DFT results

Calculations on Ag₄PdNi (Pmmm, orthorhombic) with PBEsol+DMFT yield an electronic heat capacity coefficient γ of 10.938 mJ/(mol K²).

Calculations on the (001) surface of CoVAs (Pnma, orthorhombic) (film 10.3 angstroms in thickness) with PBEsol+DMFT yield an electronic heat capacity coefficient γ of 19.596 mJ/(mol K²).

Calculations on PdCo₅Ge₃ (Amm2, orthorhombic) with PBEsol+DMFT yield an electronic heat capacity coefficient γ of 76.005 mJ/(mol K²).

Calculations on InCuCo₂ (P4/mmm, tetragonal) with PBEsol+DMFT yield an electronic heat capacity coefficient γ of 75.12 mJ/(mol K²).

Calculations on MoW (P2₁/m, monoclinic) with PBEsol+DMFT yield an electronic heat capacity coefficient γ of 2.512 mJ/(mol K²).

With PBEsol+DMFT, we obtain for CoO2 (R-3m) an electronic heat capacity coefficient γ of 20.586 mJ/(mol K²).

Calculations on MgMn2P2 (P-3m1) with PBEsol+DMFT yield an electronic heat capacity coefficient γ of 45.495 mJ/(mol K²).

With PBEsol+DMFT, we obtain for the (110) surface of AlWTi₂ (Fm3̄m, cubic) (film 4.5 angstroms in thickness) an electronic heat capacity coefficient γ of 19.716 mJ/(mol K²).

Calculations on Ga₂Co₂Se₅ (P3̄m1, trigonal) (under an applied pressure of 3 GPa) with PBEsol+DMFT yield an electronic heat capacity coefficient γ of 42.453 mJ/(mol K²).

With PBEsol+DMFT, we obtain for Ti2Ag (I4/mmm) an electronic heat capacity coefficient γ of 4.863 mJ/(mol K²).

With PBEsol+DMFT, we obtain for MoGeO₂ (C2/m, monoclinic) (ε_biax = -3% in the (010) plane, all other strains zero) (remark: doubtful: differences from other cells or methods may come from unequal k-meshes, smearings or other settings) an electronic heat capacity coefficient γ of 2.792 mJ/(mol K²).

Calculations on Al₆Co₅Pt (Cmmm, orthorhombic) (under an applied pressure of 4 GPa) with PBEsol+DMFT yield an electronic heat capacity coefficient γ of 36.58 mJ/(mol K²).